RbAu in Fm$\bar{3}$m, #225; HSEsol; net magnetic moment 0.00 μB/formula unit
Ag$_{4}$Bi$_{2}$O$_{5}$ in Pnna, #52; r2SCANh; total spin moment 0.00 μB per formula unit
SrCdPF in P4/nmm, #129; r2SCAN+rVV10; total magnetic moment 0.00 μB per formula unit
Ba$_{3}$Ti$_{4}$O$_{9}$ in R$\bar{3}$m, #166; HSE06; magnetic moment 0.00 μB per formula unit
Na3Al5P6 in P31m; r2SCAN+rVV10; total magnetic moment per formula unit 0.00 μB
Fe$_{4}$CoAs$_{4}$H in I4/m, #87; r²SCAN; magnetic moment per formula unit 0.00 μB
Bi3IrO7 in Cmcm; r²SCAN (remark: the magnetic order is undecided); total magnetic moment 0.8 μB per formula unit
Cu$_{15}$GaB$_{16}$Se$_{16}$S$_{16}$ in P1, #1; r2SCANh; magnetic moment per formula unit 0.00 μB